First-principles data

Formula; Symmetry; Functional; Remark; Result
C9H9N3O2; #2; r2SCAN+rVV10 shifted to the HSE06 gap; -; "calculated onset above band gap 0.05 eV; onset of direct absorption at 10 per μm 2.63 eV; direct absorption at 589 nm 0.00 per μm; efficiency of an ideal solar cell 0.5 μm thick by direct absorption 13.3 %"
CsRb2UF6; #146; r2SCAN+U shifted to the HSE06 gap; -; "calculated onset above band gap 1.69 eV; onset of direct absorption at 10 per μm 3.76 eV; direct absorption at 589 nm 0.32 per μm; efficiency of an ideal solar cell 0.5 μm thick by direct absorption 8.4 %"
Sr8AuBi5; I-4; r2SCAN shifted to the HSE06 gap + SOC; -; "calculated onset above band gap 0.15 eV; onset of direct absorption at 10 per μm 1.07 eV; direct absorption at 589 nm 29 per μm; efficiency of an ideal solar cell 0.5 μm thick by direct absorption 16.8 %"
HoCuW2O8; #13; r2SCAN shifted to the HSE06 gap; 4f levels left out; "calculated onset above band gap 0.21 eV; onset of direct absorption at 10 per μm 2.45 eV; direct absorption at 589 nm 0.00 per μm; efficiency of an ideal solar cell 0.5 μm thick by direct absorption 14.8 %"
LiBaBiS3; #62; r2SCAN shifted to the HSE06 gap; -; "calculated onset above band gap 0.22 eV; onset of direct absorption at 10 per μm 2.58 eV; direct absorption at 589 nm 0.00 per μm; efficiency of an ideal solar cell 0.5 μm thick by direct absorption 13.7 %"
Cs3Ag(PO4)2; #12; r2SCAN shifted to the HSE06 gap; -; "calculated onset above band gap 0.06 eV; onset of direct absorption at 10 per μm 1.95 eV; direct absorption at 589 nm 13 per μm; efficiency of an ideal solar cell 0.5 μm thick by direct absorption 22.3 %"
Ag3SbSe4; #31; r2SCAN+rVV10 shifted to the HSE06 gap; -; "calculated onset above band gap 0.06 eV; direct absorption at 589 nm 21 per μm; efficiency of an ideal solar cell 0.5 μm thick by direct absorption 26.4 %"
SrCrAmO4; #107; r2SCAN+U shifted to the HSE06 gap; -; "calculated onset above band gap 0.03 eV; onset of direct absorption at 10 per μm 3.20 eV; direct absorption at 589 nm 0.00 per μm; efficiency of an ideal solar cell 0.5 μm thick by direct absorption 7.5 %"
Na3Ag2SbO6; #12; r2SCAN shifted to the HSE06 gap; -; "calculated onset above band gap 0.11 eV; onset of direct absorption at 10 per μm 2.08 eV; efficiency of an ideal solar cell 0.5 μm thick by direct absorption 19.7 %"
CaMo2O2(PO4)2; #15; r2SCAN+U shifted to the HSE06 gap; -; "calculated onset above band gap 0.08 eV; onset of direct absorption at 10 per μm 1.80 eV; efficiency of an ideal solar cell 0.5 μm thick by direct absorption 26.7 %"
PbIn2ThTe4; #10; r2SCAN+rVV10 shifted to the HSE06 gap; -; "calculated onset above band gap 0.76 eV; onset of direct absorption at 10 per μm 1.73 eV; direct absorption at 589 nm 33 per μm; efficiency of an ideal solar cell 0.5 μm thick by direct absorption 11.6 %"
AgAl5Se8; #111; r2SCAN+rVV10 shifted to the HSE06 gap; -; "calculated onset above band gap 0.43 eV; onset of direct absorption at 10 per μm 4.17 eV; direct absorption at 589 nm 0.00 per μm; efficiency of an ideal solar cell 0.5 μm thick by direct absorption 7.4 %"
Ba3Sc2S6; I4/mmm; r2SCAN+rVV10 shifted to the HSE06 gap; -; "calculated onset above band gap 0.91 eV; onset of direct absorption at 10 per μm 3.27 eV; direct absorption at 589 nm 0.00 per μm; efficiency of an ideal solar cell 0.5 μm thick by direct absorption 5.0 %"
Ga2PoS4; #87; r2SCAN shifted to the HSE06 gap; -; "calculated onset above band gap 0.44 eV; onset of direct absorption at 10 per μm 3.13 eV; direct absorption at 589 nm 0.00 per μm; efficiency of an ideal solar cell 0.5 μm thick by direct absorption 4.3 %"
LaMg3Bi3; #176; r2SCAN shifted to the HSE06 gap + SOC; -; "calculated onset above band gap 0.31 eV; onset of direct absorption at 10 per μm 1.43 eV; direct absorption at 589 nm 33 per μm; efficiency of an ideal solar cell 0.5 μm thick by direct absorption 7.8 %"
CsInNpCl6; #149; r2SCAN+rVV10 shifted to the HSE06 gap; -; "calculated onset above band gap 0.02 eV; onset of direct absorption at 10 per μm 2.49 eV; direct absorption at 589 nm 0.00 per μm; efficiency of an ideal solar cell 0.5 μm thick by direct absorption 8.6 %"
CuSnAsSe3; #11; r2SCAN shifted to the HSE06 gap; -; "calculated onset above band gap 0.07 eV; onset of direct absorption at 10 per μm 1.38 eV; direct absorption at 589 nm 69 per μm; efficiency of an ideal solar cell 0.5 μm thick by direct absorption 23.4 %"
FePtSb6; #12; r2SCAN+rVV10 shifted to the HSE06 gap; -; "calculated onset above band gap 0.30 eV; onset of direct absorption at 10 per μm 1.39 eV; direct absorption at 589 nm 48 per μm; efficiency of an ideal solar cell 0.5 μm thick by direct absorption 10.2 %"
CuScOSe; #17; r2SCAN shifted to the HSE06 gap; -; "calculated onset above band gap 0.10 eV; onset of direct absorption at 10 per μm 3.18 eV; direct absorption at 589 nm 0.34 per μm; efficiency of an ideal solar cell 0.5 μm thick by direct absorption 17.9 %"
RbCoHfS3; #11; r2SCAN shifted to the HSE06 gap; -; "calculated onset above band gap 0.12 eV; onset of direct absorption at 10 per μm 1.94 eV; direct absorption at 589 nm 7.2 per μm; efficiency of an ideal solar cell 0.5 μm thick by direct absorption 29.1 %"
Rb2Er2HfTe6; #12; r2SCAN+rVV10 shifted to the HSE06 gap; 4f levels left out; "calculated onset above band gap 0.71 eV; onset of direct absorption at 10 per μm 2.31 eV; direct absorption at 589 nm 0.72 per μm; efficiency of an ideal solar cell 0.5 μm thick by direct absorption 12.7 %"
Cs2CeSc2Se6; #12; r2SCAN+rVV10 shifted to the HSE06 gap; -; "calculated onset above band gap 0.38 eV; onset of direct absorption at 10 per μm 2.51 eV; direct absorption at 589 nm 0.12 per μm; efficiency of an ideal solar cell 0.5 μm thick by direct absorption 14.0 %"
Rb2KOBr; #123; r2SCAN+rVV10 shifted to the HSE06 gap; -; "calculated onset above band gap 0.06 eV; onset of direct absorption at 10 per μm 5.28 eV; direct absorption at 589 nm 2.3 per μm; efficiency of an ideal solar cell 0.5 μm thick by direct absorption 23.5 %"
MgNi2O4; #8; r2SCAN+U shifted to the HSE06 gap; -; "calculated onset above band gap 0.58 eV; onset of direct absorption at 10 per μm 1.91 eV; direct absorption at 589 nm 16 per μm; efficiency of an ideal solar cell 0.5 μm thick by direct absorption 16.3 %"